tetragonal Zr8Cu intermetallic in #139, (001) surface plane, 4.2 Å thick; HSE06 (remark: doubtful: it includes the strain energy of another functional's geometry); γ_surf: 1.3 J/m2